{"compound": "TiNi6Pb", "space_group": "P4/mmm, No. 123", "method": "r2SCAN", "formation energy per atom [eV per atom]": -0.14}
{"compound": "C15H8ClN2O3Re", "space_group": "C2/m, No. 12", "method": "r2SCAN+rVV10", "formation energy per atom [eV per atom]": -0.25}
{"compound": "AgGaNb2S5", "space_group": "P3m1", "method": "r2SCAN+rVV10", "formation energy per atom [eV per atom]": -0.96}
{"compound": "TaWN2", "space_group": "P-3m1", "method": "PBEsol", "formation energy per atom [eV per atom]": -0.77}